DFT-r2SCAN gives LaMnSbO (P4/nmm) a spin polarisation of the current along its most favourable direction of 0.0 %, a maximal altermagnetic spin-splitting energy of 0.00 eV and an average AM spin splitting of 0.000 eV. DFT-r2SCAN predicts that tetragonal CuPd$_2$LiH (No. 123) has an enthalpy of formation of -0.29 eV/atom.